* C18H14Cl2N2Zn (space group P-1): r²SCAN+rVV10 shifted to the HSE06 gap refractive index at 589 nm in a direction 37° from the b axis 1.74, n at 589 nm along the indicatrix axis 23° from the crystallographic c axis 1.98, real part of the refractive index at 589 nm with the electric field 54° off the a axis 2.09
* Rb4CdCl6 (space group R-3c): hybrid DFT (HSE06) theoretical Eg (direct) 5.53 eV, theoretical energy gap including spin-orbit interaction 5.45 eV
* RbCaBr₃ (space group No. 62): r²SCAN+rVV10 rms vibrational amplitude of rubidium along a single axis at T = 298 K 0.193 Å, rms vibrational amplitude of calcium along a single axis at T = 298 K 0.130 Å, rms vibrational amplitude of bromine along a single axis at T = 298 K 0.177 Å
* Au₄ZnGa₂ (space group No. 166): DFT (r2SCAN) DOS(EF) 0.26 per eV per atom
* Sr₁₀CuFe₄O₂₀ (space group No. 87): r²SCAN+U net magnetic moment μ 0.37 μ_B/atom
* Ca₆PbSiO₂ (space group No. 225): DFT (r2SCAN) theoretical Eg (direct) 0.20 eV
* TaVReS₆ (space group No. 1): r²SCAN+rVV10 area-normalized exfoliation energy 24.8 meV/Å², exfoliation energy without dispersion correction 5.17 meV/Å²
* Sn₆PSe₃S₂ (space group No. 12): r²SCAN+rVV10 E_form -0.35 eV atom⁻¹
* TlSe-type InGaTe2 (space group I4/mcm), +2% biaxial strain in the (110) plane: DFT (LDA) (remark: doubtful) lowest ω_opt(Γ) (< 0 if imaginary) -41.87 cm^-1
* Mn₂FeGe₃ (space group No. 65): DFT-PBEsol compression modulus 156 GPa
* NiCu (space group No. 221): PET-OMat-S (machine-learned potential) mean atomic volume 11.2 Å³/atom
* CsYCdSe₃ (space group No. 63), barium-for-cesium substitution, Δμ at the growth limit of lowest defect ΔHf: r²SCAN+rVV10 with HSE06 band edges (remark: further charges may be stable) E_form at the VBM (q = +1) -0.77 eV, E_form at the VBM (q = -1) 4.73 eV